DFT results

Calculations on the (11-23) face of Fe4GdB (P6/mmm) with r2SCAN meta-GGA yield a surface energy σ of 2.29 J/m^2.

Calculations on the (11-20) face of CoRuTa2Si2 (R-3m) (slab thickness = 3.9 Å) with HSE06 hybrid DFT (remark: doubtful: it includes the strain energy of another functional's geometry) yield a surface energy σ of 2.05 J/m^2.

With HISS, we obtain for the (0 0 1) face of In6Ni4La (I-42m) (slab thickness = 9.5 Å) (remark: doubtful: it includes the strain energy of another functional's geometry) a surface energy σ of 1.39 J/m^2.

Calculations on the (0 1 -1) face of TlCs2Sb7 (P-1) with r²SCAN+rVV10 yield a surface energy σ of 0.17 J/m^2.

Calculations on the (1 0 1) face of AlAuS2 (P42/m) (slab thickness = 8.3 Å) with MACE-MPA-0 (machine-learned potential) yield a surface energy σ of 0.31 J/m^2.

With PET-OMat-S (machine-learned potential), we obtain for the (100) surface of Zr6MoAg (C2/m) (4.7 Å film) a surface energy σ of 1.30 J/m^2.

With r2SCAN meta-GGA, we obtain for the (1 0 1) face of Pt3Ge (I4/mcm) (outermost layer Pt, subsurface PtGe) a surface energy σ of 1.33 J/m^2.

Calculations on the (1 1 1) face of OF (C2/c) with r²SCAN+rVV10 yield a surface energy σ of 0.13 J/m^2.

Calculations on the (100) surface of CaMg4Sn2 (P42/mnm) (ending in half a plane of Ca over Mg) with r2SCAN meta-GGA yield a surface energy σ of 0.81 J/m^2.

With r2SCAN meta-GGA, we obtain for the (001) surface of Er4Pd3Cu (Pmm2) a surface energy σ of 1.10 J/m^2.

With r2SCAN meta-GGA, we obtain for the (0 0 1) face of Hf2TlS4 (Pnma) a surface energy σ of 0.31 J/m^2.

With r²SCAN+rVV10, we obtain for the (1 1 0) face of SrSiAs2 (I-42d) a surface energy σ of 0.69 J/m^2.

Calculations on the (2 1 1) face of Al2ZnSi (P4/mmm) with r²SCAN+rVV10 yield a surface energy σ of 0.87 J/m^2.

With DFT (PBEsol), we obtain for the (0 1 0) face of RuNbP (Pnma) (slab thickness = 3.7 Å) a surface energy σ of 2.66 J/m^2.